First-principles data

compound; symmetry; method; result
BaPt3Ag2; P6/mmm; r²SCAN; "bare conduction-electron plasma energy Ep 4.01 eV; smallest eigenvalue of the unscreened plasma frequency tensor 3.63 eV; lowest plasmon energy 20.32 eV; localised surface plasmon Q factor (−ε1/ε2) for 633 nm light 0.02; solar absorptance of an opaque sample 44 %; daylight transmission at 10 nm thickness 21 %"
Sr3Ag4Ge2; C2/m; r²SCAN; "bare conduction-electron plasma energy Ep 2.76 eV; smallest eigenvalue of the unscreened plasma frequency tensor 0.84 eV; lowest plasmon energy 10.54 eV; localised surface plasmon Q factor (−ε1/ε2) for 633 nm light 0.48; solar absorptance of an opaque sample 42 %; daylight transmission at 10 nm thickness 35 %"
Ti2NbIr; P42/mmc; r²SCAN; "bare conduction-electron plasma energy Ep 4.05 eV; smallest eigenvalue of the unscreened plasma frequency tensor 3.65 eV; lowest plasmon energy 13.48 eV; localised surface plasmon Q factor (−ε1/ε2) for 633 nm light 0.16; solar absorptance of an opaque sample 36 %; daylight transmission at 10 nm thickness 15 %"
inverse perovskite Ca3TlN; -; r²SCAN; "bare conduction-electron plasma energy Ep 3.78 eV; lowest plasmon energy 7.45 eV; solar absorptance of an opaque sample 60 %; daylight transmission at 10 nm thickness 60 %; avg. Im ε_inter for λ from 800 to 2500 nm 9.7"